We ran HISS on the V-Au compound VAu3 (P4/mmm) (remark: not the ground state; doubtful) and found that its conventional cell volume (Z = 1) is 65.88 Å³.
We ran r²SCAN on VCrON (Pmm2) and found that its conventional cell volume (4 atoms) is 37.12 Å³.
When Cu2LiNa2FrP2 (C2/m) is calculated with GGA-PBEsol, the conventional cell volume is 376.1 Å³ and the number of atoms in the cell is 16.
We ran r²SCAN on Pt3AlO2 (P-3m1) and found that its conventional cell volume is 72.30 Å³ and its number of formula units Z is 1.
When the Pd-Be-Zn-Bi compound Pd15BeZnBi7 (P1) is calculated with r²SCAN, the conventional cell volume (24 atoms) is 433.9 Å³.
We ran rigid-ion Morse (force field) on CaSc2ZrO6 (calcium scandium zirconium oxide) (P2_1/c) and found that its conventional cell volume (20 atoms) is 255.5 Å³.
We ran PET-MAD-S 1.6 (machine-learned potential) on SnBrCl (Cmmm) and found that its conventional cell volume (12 atoms) is 408.8 Å³.
We ran r²SCAN+rVV10 on the V-Al compound V2Al3 (P4_132) and found that its conventional cell volume is 295.8 Å³, its number of atoms in the cell is 20 and its volume per atom is 14.79 Å³.
When Al2SeS (P-6m2) is calculated with PBE+D3(BJ), the conventional cell volume is 183.1 Å³ and the number of formula units Z is 2.
We ran rMS-RPBEl on the Ta-Hf compound Ta2Hf5 (I4/mmm) and found that its conventional cell volume is 292.1 Å³ and its number of formula units Z is 2.
When ordered SnSe0.5S0.5 (Pmc2_1) is calculated with r²SCAN+rVV10, the conventional cell volume is 207.6 Å³ and the number of atoms in the cell is 8.
We ran HSE on MoZrW2C4 (molybdenum zirconium tungsten carbide) (P2/m) and found that its conventional cell volume is 85.83 Å³ and its number of formula units Z is 1.
We ran r²SCAN+D3(BJ)-ATM on HfH2SeS (C2/m) and found that its conventional cell volume (Z = 4) is 406.2 Å³.
We ran rigid-ion Morse (force field) on SnGe3O8 (P2) and found that its conventional cell volume (12 atoms) is 119.3 Å³ and its volume per atom is 9.944 Å³.
When V3TeBr7 (P3m1) is calculated with r²SCAN+rVV10, the conventional cell volume (11 atoms) is 287.9 Å³ and the volume per atom is 26.17 Å³.
We ran GGA-PBE on the Mg-Pt-In compound MgPt2In4 (P4/mmm) and found that its conventional cell volume (Z = 1) is 146.1 Å³.
We ran r²SCAN on the Ta-Ni-Ga compound TaNiGa (P6_3/mmc) and found that its conventional cell volume is 84.48 Å³, its number of atoms in the cell is 6 and its volume per atom is 14.08 Å³.
We ran MACE-MPA-0+D3(BJ) (machine-learned potential) on Ag2HgSiTe4 (I-42m) and found that its conventional cell volume is 497.7 Å³ and its number of formula units Z is 2.
We ran DFT-LDA on PbGe (lead germanide) (Imm2) and found that its conventional cell volume (Z = 8) is 464.9 Å³.
We ran rev-vdW-DF2 on FeC2N2O2 (C2/m) and found that its conventional cell volume is 169.9 Å³, its number of atoms in the cell is 14 and its volume per atom is 12.13 Å³.
We ran r²SCAN on the Sc-Mg-Sn compound Sc2Mg7Sn (P4/mmm) and found that its conventional cell volume (20 atoms) is 453.6 Å³.
We ran rev-vdW-DF2 on Mo2Ta2S7Te (P3m1) and found that its conventional cell volume is 234.9 Å³ and its number of formula units Z is 1.
When Mg6STeSe4 (C2/m) is calculated with GGA-PBEsol, the conventional cell volume (Z = 2) is 495.7 Å³ and the volume per atom is 20.66 Å³.
When ScRh3 (Pm-3m) is calculated with PET-OMAD-S (machine-learned potential), the conventional cell volume (Z = 1) is 57.90 Å³.